First-principles data

Within r²SCAN, YbAg (Cmcm) is found to have a cell volume V (Z = 4) of 201.3 Å³.

delafossite AgCrO2 was studied in r²SCAN, where its cell volume V (hexagonal axes, 12 atoms) equals 142.7 Å³ and its volume per atom equals 11.89 Å³.

Within r²SCAN, RuIr2NiSi8 (P2/m) is found to have a cell volume V of 175.2 Å³ and a number of atoms in the cell of 12.

InN (P4_2/mnm) was studied in PET-MAD-S 1.6+D3(BJ) (machine-learned potential), where its cell volume V (Z = 4) equals 128.5 Å³.

Ba2CdWO6 (I4/m) was studied in PBEsol, where its cell volume V equals 287.0 Å³ and its number of atoms in the cell equals 20.

Within HSE06, HfMoGa (P4/nmm) is found to have a cell volume V of 104.3 Å³ and a number of formula units Z of 2.

CoAuNi (I4mm) was studied in EAM (force field), where its cell volume V (Z = 2) equals 78.23 Å³ and its volume per atom equals 13.04 Å³.

RuC3O3Br2 (C2/m) was studied in r2SCAN+rVV10, where its cell volume V equals 680.0 Å³, its number of formula units Z equals 4 and its volume per atom equals 18.89 Å³.

Within r2SCAN+D3(BJ), wurtzite GaP (P6_3mc) is found to have a cell volume V (4 atoms) of 79.91 Å³.

Within r2SCAN+rVV10, ZrSnSi2Se6 (Pc) is found to have a cell volume V of 490.4 Å³ and a number of formula units Z of 2.

TaN (P6_3/mmc) was studied in PBEsol, where its cell volume V equals 42.33 Å³ and its number of formula units Z equals 2.

Within PBEsol, FeRhPd (P4/nmm) is found to have a cell volume V of 79.42 Å³, a number of atoms in the cell of 6 and a volume per atom of 13.24 Å³.

CsRbGe2Br6 (Pm) was studied in PBEsol, where its cell volume V equals 355.0 Å³, its number of atoms in the cell equals 10 and its volume per atom equals 35.50 Å³.

NiAs-type ZrTe was studied in HSE06, where its cell volume V (4 atoms) equals 94.18 Å³.

Within BLYP, InSiO3 (P-31m) is found to have a cell volume V of 144.7 Å³ and a number of formula units Z of 2.

AlGa3AsSb3 (Pmm2) was studied in optB88-vdW, where its cell volume V equals 225.8 Å³ and its number of formula units Z equals 1.